Simulation summary

AgPb4O4Cl (P4/n, #85) by r2SCAN+rVV10 -> single-crystal elastic constant C11 53.9 GPa, single-crystal elastic constant C12 20.0 GPa, single-crystal elastic constant C13 10.7 GPa, single-crystal elastic constant C33 36.0 GPa, single-crystal elastic constant C44 13.7 GPa, single-crystal elastic constant C66 20.6 GPa
SrBa2Te3 (P-3m1, #164) by r²SCAN -> directionally averaged hole effective mass (harmonic mean) 0.414 m_e
TaOs3Be8 (P3m1, #156) by r²SCAN -> tantalum 5d occupation number per atom 3.8, occupied Ta 5d band center relative to the Fermi level -3.45 eV, osmium 5d occupation number per atom 6.8, occupied Os 5d band center relative to the Fermi level -3.60 eV
Ag2CuPS4 (I-4), electrons by HSE06 + spin-orbit coupling -> (PF/τ)_max (300 K, abs(S) ≥ 100 μV/K) 2.0 ×10¹⁰ W/(m K² s), (PF/τ)_max (600 K, abs(S) ≥ 100 μV/K) 5.6 ×10¹⁰ W/(m K² s)
CsRb2WCl8 (P-1, #2) by HSE -> magnitude of the largest W magnetic moment within atomic spheres 0.60 Bohr magnetons
Fe6PdCuAl8 (P4/mmm, #123) by r²SCAN -> bulk modulus K 127 GPa
Ru4InSn6 (I-42m, #121) by r²SCAN -> nearest-neighbour Ru–Sn distance 2.59 Å, nearest-neighbour Ru–In distance 3.16 Å
Sr7La (Fm-3m, #225) by r²SCAN -> magnetic moment per atom 0.28 μB/atom
P63/mmc Tl(0001) on Pnma SnS(100) by r2SCAN+rVV10 with HSE06 band edges (remark: this method failed a lab check: a barrier's change between two metals on one substrate) -> n-type Schottky barrier height 0.25 eV, p-type Schottky barrier height 0.98 eV
NiPtCu3 (Imm2) by HSE -> theoretical E_g 0.00 eV
Sr2Rh4GaSb3 (P-4m2, #115) by r²SCAN -> ε_2 at 3 eV excluding the intraband (Drude) term 6.4, ε_2 at 5 eV excluding the intraband (Drude) term 5.5
BeZn4S3Te2 (R3m) by GGA-PBEsol -> min. optical phonon freq. at Γ (imag. as negative) 33.05 cm-1